Computed values

Q: What does r2SCAN+rVV10 give for Ag1 Cl6 H1 Rb2 (P2_1/c, monoclinic)?
A: The Bader volume averaged over Rb sites is 28.3 Å³, the Bader volume averaged over Ag sites is 17.6 Å³, the Bader volume averaged over H sites is 2.5 Å³ and the Bader volume averaged over Cl sites is 30.9 Å³.

Task: estimate the r2SCAN with HSE06 band edges result for Pb on Bi's site in BiCuPdSe3 (P212121) (in the growth that favours it most).
Answer: charge-state 0 formation energy (E_F at the VB maximum) 0.70 eV and charge-state -1 formation energy (E_F at the VB maximum) 0.76 eV

Task: estimate the PBEsol on HSE06 bands + SOC result for rhombohedral Al4C3 (R-3m) (+3% uniaxial strain along [11-20]).
Answer: orientation-averaged electron mobility at 300 K 210.7 cm2/V·s, electron mobility μ_e in the loading direction at T = 300 K 467.9 cm2/V·s, mean electron mobility transverse to the applied stress at 300 K 82.08 cm2/V·s, direction-averaged hole drift mobility at 300 K 63.65 cm2/V·s, 300 K mobility of holes in the loading direction 33.88 cm2/V·s and average hole mobility perpendicular to the stress at 300 K 78.53 cm2/V·s

Q: What does r2SCAN+rVV10 give for Cl6 Cs3 Rh1 (C2/m, monoclinic)?
A: The effective electron mass at 16° to the a* axis is 1.3 m_e, the electron effective mass at 16° from the c axis is 2.2 m_e and the conduction-band effective mass along b is 2.2 m_e.

Q: What does r2SCAN+rVV10 give for Ag1 Cd2 In1 Se4 (I-42m, tetragonal)?
A: The one-dimensional rms displacement of Ag atoms at 298 K is 0.193 Å, the one-dimensional rms displacement of Cd atoms at 298 K is 0.154 Å, the one-dimensional rms displacement of In atoms at 298 K is 0.131 Å and the one-dimensional rms displacement of Se atoms at 298 K is 0.135 Å.

Task: estimate the r2SCAN result for Pd1 Rh7 Te1 Zn6 (P4mm, tetragonal).
Answer: modulus of elasticity in shear 71 GPa and elastic modulus (E) 188 GPa

Q: What does r2SCAN give for Ca4 In3 Sn1 (P4/mmm, tetragonal)?
A: The density of states at the Fermi level is 0.43 per eV per atom.

Q: What does HSE06 give for Na3SbS3 (P213)?
A: The computed E_gap is 3.22 eV.

Q: What does r2SCAN give for TbNi2Si2 (I4/mmm)?
A: The theoretical density is 7.45 g/cm³ and the DOS at E_F is 0.601 per eV per atom.

Q: What does r2SCAN+rVV10 give for P-31c Ti3O(10-10) on P21/c La2Si2O7(001) (remark: this method failed a lab check: work of separation)?
A: The interfacial work of separation is 1.55 J/m2.

Task: estimate the r2SCAN result for C4 Si3 Ti1 (P3m1, trigonal) (under 7.5 GPa).
Answer: lowest optical phonon frequency at Γ (imaginary shown as negative) 113.2 1/cm, average lattice thermal conductivity at 300 K 151.1 W m-1 K-1, lattice thermal conductivity κ_⊥ (normal to c) at 300 K 197.5 W m-1 K-1, lattice thermal conductivity in the c direction at 300 K 58.29 W m-1 K-1 and orientation-averaged phonon thermal conductivity at 300 K for isotopically pure material 173.6 W m-1 K-1

Task: estimate the r2SCAN result for O on C's site next to S on C's site in C (Fd-3m) (remark: O_C–S_C(0) has rearranged away from the named sites; O_C–S_C(-1) has rearranged away from the named sites).
Answer: ε(-1/0) − E_v 3.40 eV

Task: estimate the r2SCAN shifted to the HSE06 gap result for Ac1 La1 O2 Te1 (I4mm, tetragonal).
Answer: refractive index at 589 nm (E ⊥ c) 2.62 and RI at 589 nm (along c) 2.44

Q: What does r2SCAN+U give for Ba2 O9 V3 (P2_1, monoclinic)?
A: The ratio of bulk to shear moduli (K/G) is 1.78, the P-wave velocity V_P is 4.58 km/s, the transverse sound velocity is 2.60 km/s, the Debye velocity is 2.89 km/s, the Debye temperature θ_D is 349 K and the minimum phonon thermal conductivity is 0.90 W m-1 K-1.

Task: estimate the PET-OMAD-S (machine-learned potential) result for Ge1 Sc4 Si3 (Cm, monoclinic).
Answer: polycrystalline shear modulus in the Voigt-Reuss-Hill approximation 68.18 GPa, aggregate Young's modulus Y (VRH) 166.7 GPa, highest phonon frequency at q = 0 for the cell used in the calculation 391.2 1/cm, mixing enthalpy with respect to Cmcm ScSi and Cmcm ScGe 4.676 meV per atom, Poisson's ratio ν_H in the Hill approximation 0.223 and longitudinal sound speed in the polycrystalline material 6.984 km/s

Task: estimate the AK13 result for MgHgZn2Se4 (I-42m).
Answer: computed E_gap 2.24 eV